PBEsol+U gives barium zinc oxysulfide in Cmcm a cell volume (16 atoms) of 303.1 Å³.
r²SCAN predicts that GaBP2 in Pmc21 has a unit cell volume (Z = 2) of 124.7 Å³.